PET-OMat-S (machine-learned potential) run on tetragonal Ga4PAs2Sb in No. 82 finished: bulk modulus B_0 = 58 GPa
r2SCAN+rVV10 run on tetragonal RbPb2Sn2 intermetallic in No. 139 finished: bulk modulus B_0 = 32 GPa